Computed values

Task: estimate the r²SCAN with HSE06 band edges result for F on Se's site in RuSe2 (space group Pa-3).
Answer: emission width at 300 K (hole capture at charge 0) 0.23 eV